| crystal | symmetry | theory | result |
|---|---|---|---|
| Pd10Au11Sn3 | P4mm | r2SCAN | Drude plasma energy ħΩ_p 3.16 eV; square root of the mean-square Fermi velocity 5.40 ×10⁵ m/s; bulk resistivity × electron mean free path 28.8 ×10⁻¹⁶ Ω m²; minimum unscreened plasma frequency 1.96 eV; largest principal plasma frequency 3.61 eV; ρ0λ along the best axis 22.6 ×10⁻¹⁶ Ω m² |
| MgVRh2 | P4/mmm | r2SCAN | Drude plasma energy ħΩ_p 2.61 eV; square root of the mean-square Fermi velocity 2.50 ×10⁵ m/s; bulk resistivity × electron mean free path 19.8 ×10⁻¹⁶ Ω m²; minimum unscreened plasma frequency 2.52 eV; largest principal plasma frequency 2.78 eV; ρ0λ along the best axis 18.1 ×10⁻¹⁶ Ω m² |
| Sr2In7Ge | P-4m2 | r2SCAN | Drude plasma energy ħΩ_p 3.92 eV; square root of the mean-square Fermi velocity 8.15 ×10⁵ m/s; bulk resistivity × electron mean free path 28.7 ×10⁻¹⁶ Ω m²; minimum unscreened plasma frequency 1.55 eV; largest principal plasma frequency 4.68 eV; ρ0λ along the best axis 20.6 ×10⁻¹⁶ Ω m² |
| Ta2V3B6 | Cmmm | r2SCAN | Drude plasma energy ħΩ_p 4.15 eV; square root of the mean-square Fermi velocity 4.37 ×10⁵ m/s; bulk resistivity × electron mean free path 13.3 ×10⁻¹⁶ Ω m²; minimum unscreened plasma frequency 3.71 eV; largest principal plasma frequency 4.35 eV; ρ0λ along the best axis 11.3 ×10⁻¹⁶ Ω m² |
| Zr5MoZn4 | P4/mmm | r2SCAN | Drude plasma energy ħΩ_p 3.05 eV; square root of the mean-square Fermi velocity 3.44 ×10⁵ m/s; bulk resistivity × electron mean free path 19.4 ×10⁻¹⁶ Ω m²; minimum unscreened plasma frequency 2.12 eV; largest principal plasma frequency 3.42 eV; ρ0λ along the best axis 15.6 ×10⁻¹⁶ Ω m² |
| ScSnO2 | R-3m | r2SCAN | Drude plasma energy ħΩ_p 6.00 eV; square root of the mean-square Fermi velocity 13.9 ×10⁵ m/s; bulk resistivity × electron mean free path 19.0 ×10⁻¹⁶ Ω m²; minimum unscreened plasma frequency 1.08 eV; largest principal plasma frequency 7.30 eV; ρ0λ along the best axis 12.8 ×10⁻¹⁶ Ω m² |
| Nb3WMo4 | P4/mmm | r2SCAN | Drude plasma energy ħΩ_p 7.78 eV; square root of the mean-square Fermi velocity 8.73 ×10⁵ m/s; bulk resistivity × electron mean free path 7.43 ×10⁻¹⁶ Ω m²; minimum unscreened plasma frequency 7.72 eV; largest principal plasma frequency 7.89 eV; ρ0λ along the best axis 7.24 ×10⁻¹⁶ Ω m² |
| Sc12Ni6Ge | Im-3 | r2SCAN | Drude plasma energy ħΩ_p 1.58 eV; square root of the mean-square Fermi velocity 1.20 ×10⁵ m/s; bulk resistivity × electron mean free path 28.8 ×10⁻¹⁶ Ω m²; transport spin polarization Pt 10 % |
| CaCo2Ga9 | P6/mmm | r2SCAN | Drude plasma energy ħΩ_p 3.48 eV; square root of the mean-square Fermi velocity 7.26 ×10⁵ m/s; bulk resistivity × electron mean free path 30.7 ×10⁻¹⁶ Ω m²; minimum unscreened plasma frequency 3.27 eV; largest principal plasma frequency 3.86 eV; ρ0λ along the best axis 25.3 ×10⁻¹⁶ Ω m² |
| K2TlCdBr6 | P21/c | r2SCAN+rVV10 | Drude plasma energy ħΩ_p 1.34 eV; square root of the mean-square Fermi velocity 2.41 ×10⁵ m/s; bulk resistivity × electron mean free path 69.4 ×10⁻¹⁶ Ω m²; minimum unscreened plasma frequency 1.09 eV; largest principal plasma frequency 1.46 eV; ρ0λ along the best axis 55.9 ×10⁻¹⁶ Ω m² |
| Pt4ZnSi3 | Pm | r2SCAN | Drude plasma energy ħΩ_p 4.17 eV; square root of the mean-square Fermi velocity 6.88 ×10⁵ m/s; bulk resistivity × electron mean free path 21.2 ×10⁻¹⁶ Ω m²; minimum unscreened plasma frequency 3.07 eV; largest principal plasma frequency 5.54 eV; ρ0λ along the best axis 14.0 ×10⁻¹⁶ Ω m² |
| Sr2Au6GaSi | R-3m | r2SCAN | Drude plasma energy ħΩ_p 4.58 eV; square root of the mean-square Fermi velocity 7.56 ×10⁵ m/s; bulk resistivity × electron mean free path 18.6 ×10⁻¹⁶ Ω m²; minimum unscreened plasma frequency 3.69 eV; largest principal plasma frequency 4.96 eV; ρ0λ along the best axis 16.3 ×10⁻¹⁶ Ω m² |
| Y3Ru2Cu | P4/mmm | r2SCAN | Drude plasma energy ħΩ_p 4.61 eV; square root of the mean-square Fermi velocity 5.59 ×10⁵ m/s; bulk resistivity × electron mean free path 13.9 ×10⁻¹⁶ Ω m²; minimum unscreened plasma frequency 4.07 eV; largest principal plasma frequency 5.54 eV; ρ0λ along the best axis 10.1 ×10⁻¹⁶ Ω m² |
| Ag7Zn2Ga3 | P2/m | r2SCAN | Drude plasma energy ħΩ_p 6.41 eV; square root of the mean-square Fermi velocity 9.88 ×10⁵ m/s; bulk resistivity × electron mean free path 12.6 ×10⁻¹⁶ Ω m²; minimum unscreened plasma frequency 6.13 eV; largest principal plasma frequency 6.74 eV; ρ0λ along the best axis 10.6 ×10⁻¹⁶ Ω m² |
| RuPdIn2 | P4/mmm | r2SCAN | Drude plasma energy ħΩ_p 5.05 eV; square root of the mean-square Fermi velocity 8.29 ×10⁵ m/s; bulk resistivity × electron mean free path 16.3 ×10⁻¹⁶ Ω m²; minimum unscreened plasma frequency 4.22 eV; largest principal plasma frequency 5.42 eV; ρ0λ along the best axis 13.9 ×10⁻¹⁶ Ω m² |
| Fe2Pd | Fd-3m | r2SCAN | Drude plasma energy ħΩ_p 5.80 eV; square root of the mean-square Fermi velocity 5.91 ×10⁵ m/s; bulk resistivity × electron mean free path 10.1 ×10⁻¹⁶ Ω m²; transport spin polarization Pt 49 % |